Simulation summary

| Crystal | Symmetry | Case | Method | Remark | Result |
|---|---|---|---|---|---|
| calcium indium sulfide CaIn2S4 | No. 66 | In-on-S antisite, site 8l at 0.21 0.93 0 | r2SCAN with HSE06 band edges | further charges may be stable | ZPL (e⁻ capture at q = +3) 1.85 eV; Franck–Condon shift for electron capture at charge +3 0.49 eV; mean phonon energy ħω for electron capture at q = +3 21 meV; Huang–Rhys factor S (lower bound, electron capture, q = +3) 24.0; classical ΔE_b for nonradiative electron capture at charge +3 0.94 eV; PL peak position for radiative electron capture by the +3 charge state 1.36 eV |
| Zr-Au-In compound ZrAuIn | No. 216 | In monovacancy | r2SCAN with HSE06 band edges | - | ZPL (e⁻ capture at q = +2) 0.47 eV; Franck–Condon shift for electron capture at charge +2 0.05 eV; PL peak position for radiative electron capture by the +2 charge state 0.42 eV; full width at half maximum of the emission band at 300 K for electron capture at charge +2 0.12 eV |
| barium lanthanum oxide BaLa2O4 | No. 62 | N substituting for O, site 4c at 0.29 0.25 0.82 | r2SCAN with HSE06 band edges | - | ZPL (e⁻ capture at q = 0) 2.38 eV; Franck–Condon shift for electron capture at charge 0 0.95 eV; mean phonon energy ħω for electron capture at q = 0 43 meV; PL peak position for radiative electron capture by the 0 charge state 1.44 eV |
| bismuth zinc zirconium oxide Bi2ZnZrO6 | No. 146 | Cr substituting for Zr | r2SCAN with HSE06 band edges | - | ZPL (e⁻ capture at q = 0) 2.48 eV; Franck–Condon shift for electron capture at charge 0 1.01 eV; mean phonon energy ħω for electron capture at q = 0 66 meV; Huang–Rhys factor S (lower bound, electron capture, q = 0) 15.3; classical ΔE_b for nonradiative electron capture at charge 0 0.54 eV; PL peak position for radiative electron capture by the 0 charge state 1.47 eV |
| Ge4Se3S | No. 2 | Zr substituting for Ge, site 2i at 0.24 0.62 0.62 | r2SCAN+rVV10 with HSE06 band edges | further charges may be stable | ZPL (e⁻ capture at q = +2) 0.90 eV; Franck–Condon shift for electron capture at charge +2 0.20 eV; mean phonon energy ħω for electron capture at q = +2 18 meV; Huang–Rhys factor S (lower bound, electron capture, q = +2) 11.2; classical ΔE_b for nonradiative electron capture at charge +2 0.63 eV; PL peak position for radiative electron capture by the +2 charge state 0.71 eV |
| silver copper aluminum selenide AgCuAl2Se4 | No. 121 | Se self-interstitial | r2SCAN with HSE06 band edges | - | ZPL (e⁻ capture at q = +1) 1.26 eV; Franck–Condon shift for electron capture at charge +1 0.15 eV; mean phonon energy ħω for electron capture at q = +1 36 meV; classical ΔE_b for nonradiative electron capture at charge +1 1.98 eV; PL peak position for radiative electron capture by the +1 charge state 1.10 eV; full width at half maximum of the emission band at 300 K for electron capture at charge +1 0.23 eV |
| rubidium lithium hafnium sulfide RbLiHfS3 | No. 63 | Al substituting for Hf | r2SCAN with HSE06 band edges | - | ZPL (e⁻ capture at q = 0) 1.81 eV; Franck–Condon shift for electron capture at charge 0 1.17 eV; mean phonon energy ħω for electron capture at q = 0 31 meV; Huang–Rhys factor S (lower bound, electron capture, q = 0) 37.8; classical ΔE_b for nonradiative electron capture at charge 0 0.09 eV; PL peak position for radiative electron capture by the 0 charge state 0.64 eV |
| Y2Si2O7 | P21/m | Zr on Y's site | r2SCAN with HSE06 band edges | further charges may be stable | zero-phonon line for hole capture in charge state 0 5.31 eV; relaxation energy for hole capture in charge state 0 1.05 eV; mean phonon energy ħω for hole capture at q = 0 79 meV; lower limit on the Huang–Rhys factor for hole capture by a center of charge 0 13.3; classical barrier for nonradiative hole capture in charge state 0 4.30 eV; vertical emission energy for radiative hole capture by the 0 state 4.25 eV |